DFT results

r2SCAN predicts that monoclinic Cu2CdGeTeS3 (space group Cm, #8) has a Frohlich coupling (hole) of 0.45 and a Frohlich coupling (electron) of 0.19.
r2SCAN gives rock-salt ZnO a Frohlich coupling (hole) of 2.5 and a Frohlich coupling (electron) of 1.1.
r2SCAN predicts that paracostibite (CoSbS) has a Frohlich coupling (hole) of 0.13 and a Frohlich coupling (electron) of 0.14.